crystal; space group; case; functional; remark; result
Mn2AlGe; I4mm; ε_[110] = +2%, uniaxial; AM05; doubtful: the average over energy may be far from the value at the Fermi level itself, and can even change the other way; density of states within about 0.2 eV of the Fermi energy 0.644 states/eV per atom
(110) TiPd2Zn3 surface; P4mm; 4.5 Å thick film; DFT (PBEsol); -; "density of states within about 0.2 eV of the Fermi energy 0.678 states/eV per atom; largest on-site spin moment 0.000 μ_B"
Co3Ni2Cu2; C2/m; -; HSE03; -; "density of states within about 0.2 eV of the Fermi energy 0.305 states/eV per atom; spin polarisation near the Fermi level -35.00 %; largest on-site spin moment 2.053 μ_B"
GaB4P5; R3m; (0001)-plane biaxial strain: -1%; MS0; -; density of states within about 0.2 eV of the Fermi energy 0.072 states/eV per atom
hcp Fe; P63/mmc; (11-20)-plane biaxial strain: +0.75%; DFT (PBEsol); -; "density of states within about 0.2 eV of the Fermi energy 1.219 states/eV per atom; average v_F 3.714 10⁵ m/s; strain-induced change in total energy 2.238 meV atom⁻¹; mean in-plane stress (negative in compression) 5.029 GPa"
(10-10) Y3CBi surface; P63/mmc; 11.7 Å thick film; HSEsol; -; density of states within about 0.2 eV of the Fermi energy 0.672 states/eV per atom
Sn4SiGe3; R3m; ε_[0001] = -1.5%, uniaxial; optB88-vdW; -; density of states within about 0.2 eV of the Fermi energy 0.094 states/eV per atom
(10-10) Zr3O surface; R-3c; 8.1 Å thick film; vdW-DF-cx; -; density of states within about 0.2 eV of the Fermi energy 0.790 states/eV per atom
YGaSnSi; P4/mmm; +2% biaxial strain in the (110) plane; DFT (PBEsol); -; "density of states within about 0.2 eV of the Fermi energy 0.416 states/eV per atom; strain-induced change in total energy 6.882 meV atom⁻¹; mean in-plane stress (negative in compression) 2.722 GPa"
Hf2NbWC4; C2/m; -; DFT-LDA; -; density of states within about 0.2 eV of the Fermi energy 0.329 states/eV per atom
Sc3CuO; Pm-3m; -; DFT (PBEsol); -; "density of states within about 0.2 eV of the Fermi energy 1.026 states/eV per atom; G_Hill 67.59 GPa; E_Hill 169.0 GPa; c11 207.9 GPa; c12 65.33 GPa; c44 65.24 GPa"
PdNi2Ga; P4/mmm; (110) biaxial strain, ε_∥ = +1.6%, ε_⊥ = 0; revTPSS; -; "density of states within about 0.2 eV of the Fermi energy 0.771 states/eV per atom; average v_F 2.714 10⁵ m/s; spin polarisation near the Fermi level -60.96 %; largest on-site spin moment 0.406 μ_B"